Computed values

We ran r2SCAN on RbCuMnTe2 (I-4m2) (remark: other calculations of this phase find no net moment) and found that its magnetic moment is 5.0 μB per formula unit.